Formula, Space group, Case, Theory, Remark, Result
BPS4, "I222, no. 23", F replacing S (F_{S}), r2SCAN+rVV10 with HSE06 band edges, -, ZPL (h⁺ capture at q = -1) 1.66 eV; Franck–Condon shift for hole capture at charge -1 0.58 eV; mean energy of the phonons coupled to hole capture by a centre of charge -1 32 meV; lower-bound Huang-Rhys factor for capture of a hole by the defect with charge -1 18.4; classical barrier ΔEb for non-radiative hole capture in the -1 charge state 0.49 eV; emission maximum assuming radiative hole capture by a center of charge -1 1.07 eV
Cl6Mg2Sc, "P-1, no. 2", -, r2SCAN+rVV10, -, effective mass of electrons 8.80 m_e
TiAl5, Cmmm, -, DFT-LDA, -, density of states N(E) averaged over approximately EF ± 0.2 eV 0.657 states/eV per atom
Bi2Na2S6U, "C2/m, no. 12", -, r2SCAN+rVV10, -, electron effective mass at 8° from the a axis 10 m_e; electron effective mass along the b axis 14 m_e; conduction-band effective mass at 8° from the normal to the (001) plane 29 m_e
GeO4Sr2, "P2_1/m, no. 11", -, r2SCAN+D3(BJ), -, lowest zone-center optical phonon frequency (negative if imaginary) -26.89 1/cm; average high-frequency dielectric constant 3.098; direction-averaged n(0) 1.760
Ti2AlC/diamond(100) metal-semiconductor junction, -, -, r2SCAN with HSE06 band edges, this method failed its lab check, ΦBn 3.88 eV; ΦBp 1.42 eV
BaCu2Ge4Sr, "C2/m, no. 12", "SL with (m, n) = (2, 2)", PET-MAD-S 1.6 (machine-learned potential), -, bulk modulus B0 66 GPa
PdY, "Cmcm, no. 63", -, r²SCAN, -, bare intraband plasma frequency ħω_p 4.76 eV; lowest of the three principal unscreened plasma energies 3.61 eV; lowest plasmon excitation energy 11.40 eV; Q_LSP (−ε′/ε″) at 633 nm 0.20; solar energy absorption of an opaque layer 43 %; luminous transmittance of a 10 nm thick film 32 %